Computed values

tetragonal Rh14NiMn (P4/mmm, tetragonal)
functional: r²SCAN
plasma frequency ω_p: 5.45 eV
rms electron group velocity at E_F: 3.53 ×10⁵ m/s
ρλ: 6.64 ×10⁻¹⁶ Ω m²
ω_p,min: 4.57 eV
maximum plasma frequency: 5.83 eV
ρλ along the most favorable axis: 5.97 ×10⁻¹⁶ Ω m²

hexagonal In2Ag3Sr (P6_3/mmc, hexagonal)
functional: r²SCAN
plasma frequency ω_p: 5.30 eV
rms electron group velocity at E_F: 8.23 ×10⁵ m/s
ρλ: 15.3 ×10⁻¹⁶ Ω m²
ω_p,min: 3.97 eV
maximum plasma frequency: 5.85 eV
ρλ along the most favorable axis: 13.6 ×10⁻¹⁶ Ω m²

cubic InTi3 (Pm-3m, cubic)
functional: r²SCAN
plasma frequency ω_p: 3.03 eV
rms electron group velocity at E_F: 3.35 ×10⁵ m/s
ρλ: 19.0 ×10⁻¹⁶ Ω m²
spin polarization P of the electric current: 22 %

tetragonal GaAuAg6 (P4/mmm, tetragonal)
functional: r²SCAN
plasma frequency ω_p: 6.89 eV
rms electron group velocity at E_F: 11.4 ×10⁵ m/s
ρλ: 12.1 ×10⁻¹⁶ Ω m²
ω_p,min: 6.63 eV
maximum plasma frequency: 7.39 eV
ρλ along the most favorable axis: 10.8 ×10⁻¹⁶ Ω m²

monoclinic IrRuLa4 (C2/c, monoclinic)
functional: r²SCAN
plasma frequency ω_p: 2.98 eV
rms electron group velocity at E_F: 3.60 ×10⁵ m/s
ρλ: 21.1 ×10⁻¹⁶ Ω m²
ω_p,min: 1.89 eV
maximum plasma frequency: 3.63 eV
ρλ along the most favorable axis: 14.9 ×10⁻¹⁶ Ω m²

Mg4In5Bi2 (P-1)
functional: r²SCAN
plasma frequency ω_p: 4.86 eV
rms electron group velocity at E_F: 7.81 ×10⁵ m/s
ρλ: 17.4 ×10⁻¹⁶ Ω m²
ω_p,min: 4.15 eV
maximum plasma frequency: 5.69 eV
ρλ along the most favorable axis: 13.3 ×10⁻¹⁶ Ω m²

orthorhombic AlMnP (Pnma, orthorhombic)
functional: r²SCAN
plasma frequency ω_p: 2.57 eV
rms electron group velocity at E_F: 3.91 ×10⁵ m/s
ρλ: 30.2 ×10⁻¹⁶ Ω m²
ω_p,min: 2.06 eV
maximum plasma frequency: 2.93 eV
ρλ along the most favorable axis: 24.5 ×10⁻¹⁶ Ω m²

orthorhombic AlTi3N (Cmcm, orthorhombic)
functional: r²SCAN
plasma frequency ω_p: 3.51 eV
rms electron group velocity at E_F: 3.45 ×10⁵ m/s
ρλ: 14.4 ×10⁻¹⁶ Ω m²
ω_p,min: 1.78 eV
maximum plasma frequency: 5.11 eV
ρλ along the most favorable axis: 7.27 ×10⁻¹⁶ Ω m²